Simulation summary

compound	space group	theory	result
rock-salt LiCl	Fm-3m	PET-MAD-S 1.6+D3(BJ) (machine-learned potential)	cell volume V 130.3 Å³; number of formula units Z 4
KAg2VO4	I-42m	r2SCAN+rVV10	cell volume V (Z = 2) 237.4 Å³
hexagonal RbYSe2	No. 194	DFT-r2SCAN	cell volume V 248.3 Å³; number of atoms in the cell 8
monoclinic MgZn2O3	No. 12	DFT-PBEsol	cell volume V (24 atoms) 231.0 Å³
orthorhombic Cs2TeOF4	No. 63	DFT-PBE	cell volume V 772.5 Å³; number of formula units Z 4
MgPtAuZn	I-4m2	DFT-r2SCAN	cell volume V 123.8 Å³; number of atoms in the cell 8; volume per atom 15.48 Å³
orthorhombic FeGaAl	No. 47	DFT-PBEsol	cell volume V 43.84 Å³; number of formula units Z 1; volume per atom 14.61 Å³
orthorhombic Mg4SiGeO8	No. 26	SevenNet-0 (machine-learned potential)	cell volume V 308.2 Å³; number of formula units Z 2; volume per atom 11.01 Å³